First-principles data

DFT-PBEsol predicts that Cu₃In in I4/mmm, #139 has a lowest zone-centre optic mode frequency (negative when imaginary) of 107.1 cm⁻¹.
r²SCAN shifted to the HSE06 gap gives Li₆Pu₂O₇ in P-1, #2 an E_onset (direct absorption, α = 1/μm) of 3.21 eV, a calculated onset energy in excess of the band gap Eg of 0.22 eV, an E_onset (direct absorption, α = 10/μm) of 3.29 eV, a direct contribution to the absorption coefficient at 589 nm of 0.00 per μm and an ideal solar cell efficiency for a 0.5 μm thick absorber with direct absorption only of 2.6 %.
GFN1-xTB (tight binding) predicts that Ge₃Si₂C in I-4m2, #119 (at 5 GPa) has a density of states within about 0.2 eV of the Fermi energy of 0.054 states/eV per atom.
DFT-PBEsol gives TiAgAl in P6₃/mmc, #194 a lowest zone-centre optic mode frequency (negative when imaginary) of 85.04 cm⁻¹.
r²SCAN+rVV10 with HSE06 band edges predicts that SrZn₂As₂(0001) grown on Sb₂Te₃(0001) has a VBM of the film relative to the substrate of 0.486 eV and a CBM of the film relative to the substrate of 1.36 eV.
DFT-r2SCAN gives AcSi₇P₁₀ in P1, #1 a principal component of the electric field gradient at the actinium site of -10.7 ×10²¹ V/m² and an electric field gradient asymmetry η at the actinium nucleus of 0.74.
DFT-r2SCAN gives L12 ZrIr₃ a temperature coefficient of resistance (TCR) at 300 K of 0.36 % per K, a ρ(77 K) of 1.5 μΩ·cm, a 300 K resistivity of a 8 nm line along the most conductive of the three axes of 20 μΩ·cm, a current-weighted MFP at 300 K of 11 nm, a transport relaxation time τtr (Drude model, 300 K) of 13 fs and an electronic thermal conductivity from the Wiedemann–Franz law at 300 K of 78 W m-1 K-1.
DFT-r2SCAN gives Y₄InGa₃ in Pmm2, #25 a partial DOS of Y 4d states at EF per eV and Y atom of 0.78, a partial DOS of In 5s states at EF per eV and In atom of 0.009, a partial DOS of In 5p states at EF per eV and In atom of 0.29, a partial DOS of Ga 4s states at EF per eV and Ga atom of 0.007 and a partial DOS of Ga 4p states at EF per eV and Ga atom of 0.25.
DFT-r2SCAN predicts that Fe₃Si₄ in C2/m, #12 has a largest local spin moment inside an integration sphere of 2.01 μB.
DFT-r2SCAN predicts that CuCrHfS₄ in Imma, #74 has a one-dimensional r.m.s. amplitude of vibration of copper atoms at 0 K of 0.048 Å, a one-dimensional r.m.s. amplitude of vibration of chromium atoms at 0 K of 0.042 Å, a one-dimensional r.m.s. amplitude of vibration of hafnium atoms at 0 K of 0.035 Å and a one-dimensional r.m.s. amplitude of vibration of sulfur atoms at 0 K of 0.048 Å.
DFT-HSE06 predicts that CaMg(TeO3)2 in C2/c has an ε∞ of 3.11, a n of 1.76, a n_max − n_min of 0.086, a sub-gap reflectivity R of 0.077 and an electronic polarizability of 16.3 Å³ per formula unit.
r²SCAN+rVV10 gives InF in Pnma, #62 a ρλ product along the least favorable axis of 203 ×10⁻¹⁶ Ω m².